Simulation summary

aluminum nitride (11−20)–rhodium(001) interface / r2SCAN+rVV10 (remark: this method failed its lab check) / work of separation: 2.85 J/m² / work of adhesion (at most twice the metal's surface energy): 2.85 J/m² / contact angle: 94 degrees
Ia-3 Sc2O3(110) on Fm-3m NaCl(100) / r2SCAN+rVV10 / work of separation: 0.56 J/m² / shortest distance across: 2.29 Å / interface dipole: 0.05 eV
P-3m1 Nd2O3(0001) on Pm-3m SrTiO3(100) / r2SCAN+rVV10 / work of separation: 1.51 J/m² / shortest distance across: 1.88 Å / interface dipole: -0.349 eV
P63/mmc Hf2S(10-10) on P42/mmc PtS(100) / r2SCAN+rVV10 (remark: this method failed a lab check: work of separation) / work of separation: 3.21 J/m²
I41/amd MoB(001) on Im-3m W(100), fit 3 / r2SCAN+rVV10 / work of separation: 5.82 J/m² / shortest distance across: 2.18 Å / contact potential: 0.341 eV
titanium carbide (100) (Fm-3m) deposited on niobium nitride (100) (Fm-3m) / r2SCAN+rVV10 / work of separation: 4.15 J/m² / shortest distance across: 2.16 Å / contact potential: 1.28 eV
bismuth oxytelluride (103) (I4/mmm) deposited on InGaP2(100) (P-4m2) [zincblende (110)] / r2SCAN+rVV10 / work of separation: 0.71 J/m² / shortest distance across: 1.94 Å / interface dipole: -0.69 eV
cadmium selenide (110) (F-43m) deposited on lead selenide (110) (Fm-3m) / r2SCAN+rVV10 / work of separation: 0.792 J/m² / shortest distance across: 2.68 Å / interface dipole: 0.473 eV
gold(111) (Fm-3m) deposited on magnesium hydride (101) (P42/mnm) / r2SCAN+rVV10 (remark: this method failed a lab check: work of separation) / work of separation: 1.17 J/m²
Al-terminated Ti2AlC(0001)–thallium(0001) interface / r2SCAN+rVV10 / work of separation: 1.17 J/m² / work of adhesion (at most twice the metal's surface energy): 0.938 J/m² / contact angle: 0 degrees / spacing: 2.62 Å
strontium zinc oxide (001) (Pnma) deposited on copper indium diselenide (101) (I-42d) / r2SCAN+rVV10 / work of separation: 0.954 J/m² / shortest distance across: 2.10 Å / interface dipole: -0.813 eV
rhodium silicide (100) (P213) deposited on tantalum nitride (100) (Fm-3m) / r2SCAN+rVV10 / work of separation: 2.35 J/m² / shortest distance across: 2.46 Å / contact potential: 1.45 eV
rubidium auride (110) (Pm-3m) deposited on germanium(110) (Fd-3m) / r2SCAN+rVV10 / work of separation: 1.08 J/m² / shortest distance across: 2.52 Å / interface dipole: -2.34 eV
indium(101) (I4/mmm) deposited on terbium phosphate (100) (I41/amd) / r2SCAN+rVV10 (remark: this method failed a lab check: work of separation) / work of separation: 0.48 J/m²
lead fluorobromide (001) (P4/nmm) deposited on sodium selenide (111) (Fm-3m) / r2SCAN+rVV10 / work of separation: 0.225 J/m² / shortest distance across: 2.96 Å / interface dipole: 0.0836 eV
Hf3Ge2(100) (P4/mbm) deposited on titanium disilicide (010) (Cmcm) / r2SCAN+rVV10 / work of separation: 3.82 J/m² / shortest distance across: 2.49 Å / contact potential: -0.258 eV